Calculated properties

We ran r²SCAN+rVV10 on B7Cl6CoMnMo4N7NiS6Se2 [P-3, trigonal] and found that its net magnetic moment is 0.00 μB per formula unit.

When lead zirconium oxide (PbZrO3) [R-3, rhombohedral] is calculated with r²SCAN+rVV10, the net magnetic moment is 0.00 μB per formula unit.

We ran GGA-PBEsol on Co2Ga4Mn [P4/mmm, tetragonal] (remark: other calculations of this phase find no net moment) and found that its net magnetic moment is 1.63 μB per formula unit.

When rock salt barium monoxide [Fm-3m, cubic] is calculated with r²SCAN+rVV10, the net magnetic moment is 0.00 μB per formula unit.

When D019 Ir3Mo is calculated with r²SCAN, the net magnetic moment is 0.00 μB per formula unit.

We ran HSE06+D3 on ZnBe3Te4 [I-42m] and found that its net magnetic moment is 0.00 μB per formula unit.

We ran PBEsol+SOC on SrPdMnSiGe [C2] (remark: another spin order may be lower) and found that its net magnetic moment is 2.93 μB per formula unit.

We ran GGA-PBEsol on SrIrRhO6 [P312] (remark: other calculations of this phase find no net moment) and found that its net magnetic moment is 1.79 μB per formula unit.

We ran r²SCAN on RhSnY [P-62m, hexagonal] and found that its net magnetic moment is 0.00 μB per formula unit.

When Li4Np3S8Ti [R-3m, rhombohedral] is calculated with r²SCAN, the net magnetic moment is 13.00 μB per formula unit.

We ran r²SCAN+U on Au2MgO4 [I41/amd, tetragonal] and found that its net magnetic moment is 0.00 μB per formula unit.

When AsCs2H6Ru [P-3m1, trigonal] is calculated with r²SCAN, the net magnetic moment is 0.00 μB per formula unit.